Calculated properties

DFT-PBEsol run on TiP4 (C2/m) finished: unit cell volume (Z = 2) = 164.4 Å³
DFT-HSE06 run on SrLiSb (#194) finished: unit cell volume (6 atoms) = 168.2 Å³
DFT-PBEsol run on Hf4Te3Se (#5) finished: unit cell volume = 349.5 Å³, number of formula units Z = 2
DFT-r2SCAN run on Ta4FeNiB4 (P4/mnc) finished: unit cell volume = 223.8 Å³, number of atoms in the cell = 20
DFT-r2SCAN run on Cs4Pd(PO4)2 (P-1) finished: unit cell volume (15 atoms) = 317.6 Å³, volume per atom = 21.17 Å³
DFT-r2SCAN run on LaPd3P (#41) finished: unit cell volume = 750.0 Å³, number of formula units Z = 8
DFT-HSE06 run on Ca3WO6 (tricalcium tungstate) (#14) finished: unit cell volume = 257.2 Å³, number of formula units Z = 2
vdW-DF run on Ba2ZrTiO6 (Fm-3m) finished: unit cell volume (40 atoms) = 579.5 Å³, volume per atom = 14.49 Å³
r2SCAN+U+rVV10 run on RbSrCo2Br8 (P-1) finished: unit cell volume (12 atoms) = 394.6 Å³
DFT-r2SCAN run on Ba2TcO4 (#139) finished: unit cell volume (14 atoms) = 217.3 Å³
HSEsol run on NaCdSb (#62) finished: unit cell volume = 315.0 Å³, number of atoms in the cell = 12
MACE-MPA-0 (machine-learned potential) run on RbCuMnN2 (#115) finished: unit cell volume (Z = 1) = 82.94 Å³
PET-OMat-S (machine-learned potential) run on Ga3P2As (#9) finished: unit cell volume = 522.7 Å³, number of atoms in the cell = 24, volume per atom = 21.78 Å³
PET-MAD-S 1.6 (machine-learned potential) run on CuInW2O8 (#15) finished: unit cell volume = 558.8 Å³, number of formula units Z = 4
PW91 run on In2PAs (#156) finished: unit cell volume = 111.2 Å³, number of atoms in the cell = 4
EAM (force field) run on TiPdNiAu (#119) finished: unit cell volume = 123.1 Å³, number of atoms in the cell = 8
HSEsol run on rock-salt LaN (Fm-3m) finished: unit cell volume (Z = 4) = 145.0 Å³
SG4 run on Mg3Pd4Al (#139) finished: unit cell volume = 241.7 Å³, number of atoms in the cell = 16
DFT-r2SCAN run on LiIr (P-6m2) finished: unit cell volume = 26.50 Å³, number of atoms in the cell = 2, volume per atom = 13.25 Å³
r2SCANh run on LuNi2B2C (lutetium nickel borocarbide) (#139) finished: unit cell volume (12 atoms) = 124.1 Å³
SOGGA run on rhombohedral perovskite cesium germanium trichloride finished: unit cell volume (hexagonal axes, Z = 3) = 435.6 Å³
DFT-r2SCAN run on Zr4GaSnC2 (#187) finished: unit cell volume = 140.2 Å³, number of atoms in the cell = 8, volume per atom = 17.53 Å³
DFT-PBEsol run on Zn2InGa3O8 (#166) finished: unit cell volume (hexagonal axes) = 459.2 Å³, number of formula units Z = 3, volume per atom = 10.93 Å³
DFT-PBEsol run on TaWMoP3 (#174) finished: unit cell volume = 87.65 Å³, number of formula units Z = 1
DFT-r2SCAN run on Al3Ga3As4Sb2 (#8) finished: unit cell volume (24 atoms) = 595.4 Å³
DFT-r2SCAN run on Fr2MoAgI6 (#225) finished: unit cell volume = 1629 Å³, number of formula units Z = 4
DFT (LDA) run on Sn3S2Te (#164) finished: unit cell volume (6 atoms) = 152.2 Å³
DFT-PBE run on TaSi4C5 (#156) finished: unit cell volume = 112.8 Å³, number of formula units Z = 1, volume per atom = 11.28 Å³
DFT-PBEsol run on rock-salt SnTe (Fm-3m) finished: unit cell volume = 247.6 Å³, number of atoms in the cell = 8
r2SCAN+rVV10 run on Li4AgI5 (I-4) finished: unit cell volume = 648.6 Å³, number of formula units Z = 2
DFT-PBEsol run on Pt5PbSi (P4/mmm) finished: unit cell volume = 113.3 Å³, number of atoms in the cell = 7, volume per atom = 16.19 Å³
r2SCAN+rVV10 run on Li5Ga7Al3Sn5Sb5 (#25) finished: unit cell volume (25 atoms) = 609.8 Å³